{"compound": "ScPSe3S", "space_group": "P-1, No. 2", "method": "r²SCAN + SOC", "r2SCAN gap with the coupling [eV]": 1.27}
{"compound": "MnIn5I7", "space_group": "Cm", "method": "r²SCAN+U+rVV10", "magnetic moment [μB per atom]": 0.38}
{"compound": "LiEuPS4", "space_group": "I41/acd", "method": "DFT-r2SCAN", "gap slope with pressure [meV/GPa]": -57.2, "theoretical gap slope with log volume [eV]": 1.64, "theoretical least direct gap slope with log volume [eV]": 1.64, "log moment slope with log volume": 0.02, "hydrostatic bulk modulus [GPa]": 28.7}
{"compound": "La3SbS6", "space_group": "Cmc2_1, No. 36", "system": "(010) slab, Sb-terminated, with 2 S, S and 3 La beneath, from the bulk band edges", "method": "r²SCAN+rVV10", "surface electron affinity [eV]": 4.03}
{"compound": "VAgCl5", "space_group": "C2/c, No. 15", "method": "r²SCAN+U+rVV10", "nearest neighbours (V–Cl) [Å]": 2.13, "nearest neighbours (Ag–Cl) [Å]": 2.37}
{"compound": "MnNaF4", "space_group": "P2_1/c, No. 14", "method": "r²SCAN+U", "effective density of valence states at 300 K [per cm³]": 1.4e+20, "distance to the next valence band of its spin [eV]": 0.92, "distance to the valence top of the other spin [eV]": 2.16}
{"compound": "Ga2IrBa", "space_group": "R-3m, No. 166", "method": "revTPSS", "remark": "doubtful: it includes the strain energy of another functional's geometry", "formation energy [eV per atom]": -0.48}
{"compound": "ordered Zr0.5Ti0.5Se2", "space_group": "P2/m, No. 10", "system": "uniaxial strain ε = -3% along [010]", "method": "PBEsol+DMFT", "theoretical band gap [eV]": 0.00}
{"compound": "TaO2F", "space_group": "Imma, No. 74", "system": "conduction electrons", "method": "HSE06 + SOC", "Seebeck coefficient at 900 K (doping 1e+18 per cm³) [μV/K]": -708, "Seebeck coefficient at 900 K (doping 1e+19 per cm³) [μV/K]": -511, "Seebeck coefficient at 900 K (doping 1e+20 per cm³) [μV/K]": -319, "Seebeck coefficient at 900 K (doping 1e+21 per cm³) [μV/K]": -150}
{"compound": "ZnCuO2", "space_group": "P4_2/mmc, No. 131", "method": "r²SCAN+U", "largest atomic moment [μB]": 0.66, "magnetisation [T]": 0.00, "lead of parallel spins over the best other order [meV per magnetic atom]": -12}
{"compound": "C9H6FNO3S", "space_group": "P-1, No. 2", "method": "r²SCAN+rVV10", "energy above hull [meV/atom]": 385, "cohesive energy [eV/atom]": 5.04, "density [g/cm³]": 1.75}
{"compound": "Al20V2La", "space_group": "Fd-3m, No. 227", "method": "DFT-r2SCAN", "nearest neighbours (V–Al) [Å]": 2.57, "nearest neighbours (Al–Al) [Å]": 2.70, "nearest neighbours (La–Al) [Å]": 3.14}